As measured, HgSe (zincblende, F-43m) has an electronic permittivity of 15.9. r²SCAN+rVV10 and r²SCAN gives cinnabar-type HgSe [P3221] a main Raman peak position of 149 1/cm, an integrated intensity of the strongest Raman line as a percentage of the total of 69, a Raman efficiency (strongest line) of 26000 ×10⁻⁹ per cm per sr, a Raman efficiency (total) of 38000 ×10⁻⁹ per cm per sr and a ⟨ε∞⟩ of 10.11. r²SCAN gives Pt₄GaSn [P4/mmm] a formation energy per atom of -0.47 eV atom⁻¹. r²SCAN gives Y₆NiAl₂ [P6̄2m] a nickel electric field gradient (Vzz) of 7.61 ×10²¹ V/m², a quadrupole asymmetry parameter for nickel of 0.00, a magnitude of the Ni quadrupole coupling constant of 29.8 MHz, a highest-frequency Ni NQR line of 14.9 MHz, an aluminum electric field gradient (Vzz) of 3.32 ×10²¹ V/m² and a quadrupole asymmetry parameter for aluminum of 0.00. r²SCAN+U predicts that Co2O3 [R-3c] has a Bader volume averaged over Co sites of 7.1 Å^3 and a Bader volume averaged over O sites of 9.4 Å^3. r²SCAN predicts that hexagonal NiSe [P63/mmc] has a critical temperature for antiferromagnetic order of 616 K, a T_ord (mean field) of 726 K, a Weiss temperature of -566 K, a magnon band width of 330 meV, a maximum spin-wave velocity of 110 km/s and a minimum spin-wave velocity of 91 km/s. r²SCAN+rVV10 gives ZnVOF₅(110) surface [I4mm] a surface ionization potential (semilocal DFT) of 9.14 eV and a surface electron affinity at the semilocal level of 6.48 eV. r²SCAN gives BaCuO₂(010) surface [Cmcm] (O termination above Ba, from the bulk band edges) an E_vac − E_VBM of 2.62 eV. r²SCAN gives Hf₃₅Ag [P6̄m2] (NSP calculation) a theoretical band gap of 0.00 eV. r²SCAN predicts that Sc2Nb [C2/m] has a Re(ε) at 633 nm of -0.81 and an ε″(633 nm) of 30. r²SCAN gives LaNi₄In [Cmmm] a plasma frequency ωp of 3.34 eV, an rms Fermi velocity ⟨v_F²⟩^(1/2) of 3.69 ×10⁵ m/s, a bulk resistivity × electron mean free path of 17.4 ×10⁻¹⁶ Ω m², a lowest plasma frequency ωp of 3.27 eV, a max. plasma freq. of 3.41 eV and a resistivity–mean free path product along the best axis of 16.7 ×10⁻¹⁶ Ω m². r²SCAN predicts that Sr₄Al₆O₁₂(SO₄) [I4̄3m] has a first-order pressure coefficient of the electronic gap of 51.7 meV/GPa, a theoretical bandgap volume deformation potential αV of -4.53 eV, a theoretical volume deformation potential of the minimum direct band gap of -4.78 eV and a modulus of hydrostatic compression of 87.5 GPa. r²SCAN gives YbAu₂Si₂ [I4/mmm] a formation energy per atom of -0.55 eV atom⁻¹.